Calculated properties

At the MS-PBEl level, ScPdAuSn in No. 216 shows a volume of the conventional unit cell of 294.1 Å³ and a number of atoms in the cell of 16.
According to r²SCAN, ScCoSn in No. 62 has a unit-cell volume (Z = 4) of 222.5 Å³.
According to r²SCAN, CaCu2SiS2Se2 in No. 42 has a unit cell volume of 675.0 Å³ and a number of atoms in the cell of 32.
At the Tersoff (force field) level, Ge3Si7 in R3m shows a unit cell volume (hexagonal axes) of 623.1 Å³, a number of formula units Z of 3 and a volume per atom of 20.77 Å³.